Computed values

C$_{10}$H$_{12}$ClNO$_3$ (P2$_1$) by r²SCAN+rVV10 shifted to the HSE06 gap -> absorption threshold for vertical transitions at α = 1 μm⁻¹ 4.75 eV, theoretical absorption onset relative to the band gap 0.00 eV, absorption threshold for vertical transitions at α = 10 μm⁻¹ 5.31 eV, linear absorption coefficient (direct transitions, 589 nm) 0.00 per μm, maximum theoretical PV efficiency for a 0.5-micrometer-thick absorber (direct absorption only) 0.0 %
Ta$_3$Ni (P4/mmm) by r2SCAN -> minimum optical phonon frequency ω$_{min}$ at the Γ point (imaginary modes negative) 104.5 1/cm
La$_2$NiRu (Amm2) by r2SCAN -> reflectance at a wavelength of 450 nm 56 %, reflectance at a wavelength of 550 nm 60 %, reflectance at a wavelength of 633 nm 62 %, reflectance at a wavelength of 650 nm 63 %
WPt$_3$Zn$_2$ (P4/mmm) by HSEsol -> theoretical bandgap 0.00 eV
Sc$_6$BiSb$_2$Te$_3$ (C2/m), 121Sb nuclear gamma resonance (NGR) spectrum by r²SCAN+rVV10 -> Sb Mössbauer isomer shift with respect to InSb 1.60 mm/s, Sb Mössbauer quadrupole coupling constant e²qQ -0.21 mm/s, EFG V$_{zz}$ (Sb) 0.48 ×10²¹ V/m², asymmetry parameter η of the Sb EFG tensor 0.46
Mn$_3$S$_2$Se (P6$_3$mc) by r2SCAN -> density ρ 3.609 g/cm^3, average nearest-neighbor distance 2.462 Å, a-axis lattice constant 4.072 Å, lattice constant c 19.73 Å, average distance from the Mn site to its 4 nearest neighbors 2.486 Å
CuP$_{10}$ (P$\bar{1}$), Cu vacancy, site 2i at 0.23 0.12 0.47, in the growth that favours it most by r²SCAN+rVV10 with HSE06 band edges (remark: further charges may be stable) -> defect formation energy ΔH$_D$,q (q = +1, E$_F$ = E$_V$) 0.46 eV, defect formation energy ΔH$_D$,q (q = -1, E$_F$ = E$_V$) 1.48 eV
Sc$_2$ZrGaC (P4/mmm) by r2SCAN -> σ$_{abs}$/V for a small spherical nanoparticle in water at λ = 400–700 nm 9.2 μm²/μm³, σ$_{abs}$/V for a small spherical nanoparticle in water at λ = 700–1350 nm 2.2 μm²/μm³
CrN(100) covered by PrOBr(001) by r²SCAN+rVV10 with HSE06 band edges (remark: 4f levels left out) -> valence band step from CrN to PrOBr -3.31 eV, conduction band step from CrN to PrOBr 0.45 eV
VPd$_5$ (Cmmm), -1.6% biaxial strain in the (100) plane by r2SCAN -> net magnetization 0.23 μB/atom
vysotskite (palladium(II) sulfide) (P4$_2$/m), O substituting for S, in the growth that favours it most by r²SCAN with HSE06 band edges -> defect formation energy ΔH$_D$,q (q = +2, E$_F$ = E$_V$) 1.27 eV, defect formation energy ΔH$_D$,q (q = 0, E$_F$ = E$_V$) 0.77 eV
WS$_2$(0001) covered by GaSb(111)A by r²SCAN+rVV10 with HSE06 band edges -> valence band step from WS$_2$ to GaSb 1.09 eV, conduction band step from WS$_2$ to GaSb 0.20 eV
Ti4VIn3 (P4/mmm) by r2SCAN -> net magnetization 0.03 μB/atom
ordered CdTe$_{0.75}$Se$_{0.25}$ (R3m), Te on the Se site, in the growth that favours it most by r²SCAN+rVV10 with HSE06 band edges (remark: Its formation energy is below zero at every Fermi level, so either the crystal takes up this defect in bulk, or a competing phase that would limit it isn't listed) -> defect formation energy ΔH$_D$,q (q = 0, E$_F$ = E$_V$) -0.11 eV
AgC12N2H8Cl (C2) by r²SCAN+rVV10 and r²SCAN (remark: signs depend on the cell's orientation) -> piezoelectric matrix element e$_{34}$ (stress-charge form) 0.09 C/m2, piezoelectric matrix element e$_{36}$ (stress-charge form) -0.04 C/m2
Sr$_2$MgSb$_2$ (Cmc2$_1$) by r²SCAN+rVV10 -> density-of-states mass of conduction electrons 0.43 mₑ, effective density of states in the conduction band at 300 K 7e+18 per cm³, energy difference between the first and second conduction bands 0.96 eV, hole effective mass m$_h$* 0.70 mₑ, effective hole mass for density of states calculations 1.2 mₑ, effective density of states in the valence band at 300 K 3.2e+19 per cm³
LaYIr$_2$B$_2$N$_2$ (P4mm) by r2SCAN -> N(E$_F$) with SOC 0.20 per eV per atom, binding energy per atom relative to free atoms (SOC included) 6.58 eV per atom
Cd$_2$HgS$_2$Te (Imm2), -1.5% biaxial strain in the (010) plane by PET-OMat-S (machine-learned potential) -> minimum optical phonon frequency ω$_{min}$ at the Γ point (imaginary modes negative) 25.86 1/cm
(001) LaTmO$_3$ surface (Pnma), terminated by 2 O, with O beneath, from the bulk band edges by HSE06 (remark: 4f levels left out) -> surface EA -0.13 eV
Li5Mn3Ti2O10 (P-1) by r²SCAN+U -> compression modulus 121 GPa
TaV$_2$Fe$_3$ (P4/mmm) by r2SCAN -> interband part of Im ε(ω) at a photon energy of 0.5 eV 131, interband part of Im ε(ω) at a photon energy of 0.75 eV 64, interband part of Im ε(ω) at a photon energy of 1 eV 38, interband part of Im ε(ω) at a photon energy of 1.25 eV 29, interband part of Im ε(ω) at a photon energy of 1.5 eV 26, interband part of Im ε(ω) at a photon energy of 2 eV 19
HfRh$_4$Zn$_3$ (R$\bar{3}$m) by r2SCAN -> average imaginary part of the interband relative permittivity (800–2500 nm) 26
W$_2$Ni$_3$Pt$_4$ (C2/m) by r2SCAN -> N(E$_F$) with SOC 0.45 per eV per atom, binding energy per atom relative to free atoms (SOC included) 5.74 eV per atom
C$_{16}$H$_{13}$BN$_2$ (P2$_1$) by r²SCAN+rVV10 shifted to the HSE06 gap -> absorption threshold for vertical transitions at α = 1 μm⁻¹ 2.92 eV, theoretical absorption onset relative to the band gap 0.03 eV, absorption threshold for vertical transitions at α = 10 μm⁻¹ 3.34 eV, linear absorption coefficient (direct transitions, 589 nm) 0.00 per μm, maximum theoretical PV efficiency for a 0.5-micrometer-thick absorber (direct absorption only) 5.3 %
GeS (P21/m), at 600 K by r²SCAN+rVV10 -> median heat-carrier MFP 8.9 nm, κ-weighted median phonon speed 2.1 km/s, median τ$_{ph}$ (heat carriers) 4.3 ps
Y$_3$Rh$_2$NiIn$_3$ (P$\bar{6}$2m) by PET-OMat-S (machine-learned potential) -> single-crystal elastic constant C44 46.48 GPa, Poisson's ratio (Hill) 0.355, polycrystalline longitudinal sound velocity 4.019 km/s, v$_t$ (polycrystal) 1.908 km/s, Debye temperature derived from elastic moduli 231.7 K
Tl2BiSbTe4 (P2/m) by r²SCAN+rVV10 -> effective mass of electrons 0.14 mₑ
Ta$_4$InC$_2$ (Cmcm) by r2SCAN -> compression modulus 224 GPa
C$_{13}$H$_{14}$Cl$_2$CoN$_2$ (Imm2) by r²SCAN+rVV10 -> Pugh's ratio B/G 1.79, longitudinal speed of sound 4.03 km/s, shear wave velocity 2.28 km/s, average acoustic velocity 2.53 km/s, Debye temperature θ$_D$ 353 K, minimum lattice contribution to the thermal conductivity 1.0 W/m-K
amorphous Si46Te54 by r²SCAN+rVV10 (remark: a learned potential made the glass) -> density ρ 4.184 g/cm^3, E 26.403 GPa, average coordination number 2.920, average bond length 2.495 Å, formation energy relative to the pure elements 0.050 eV per atom
ilmenite-type magnesium metatitanate, Nb substituting for Ti by r²SCAN with HSE06 band edges -> ε(0/+) − E$_v$ 4.36 eV, ε(-/0) − E$_v$ 4.83 eV
amorphous aluminum oxynitride (N/(N+O) = 0.5) by r²SCAN+rVV10 (remark: a learned potential made the glass) -> harmonic vibrational heat capacity per unit mass at 100 K 0.195 kJ/(kg K), harmonic vibrational heat capacity per unit mass at 150 K 0.368 kJ/(kg K), harmonic vibrational heat capacity per unit mass at 200 K 0.527 kJ/(kg K), harmonic vibrational heat capacity per unit mass at 250 K 0.661 kJ/(kg K), harmonic vibrational heat capacity per unit mass at 300 K 0.768 kJ/(kg K), harmonic vibrational heat capacity per unit mass at 400 K 0.917 kJ/(kg K)